Q: What does r2SCAN+rVV10 give for NiPS3 in No. 148 (T = 600 K)?
A: The median phonon group velocity (heat-carrying modes, κ_max direction) is 3.2 km/s and the median phonon lifetime (heat-carrying modes, κ_max direction) is 5.4 ps.

Task: estimate the r2SCAN result for CaGeSeO6 in No. 149 (T = 300 K).
Answer: median phonon group velocity (heat-carrying modes, κ_max direction) 3.2 km/s and median phonon lifetime (heat-carrying modes, κ_max direction) 9.8 ps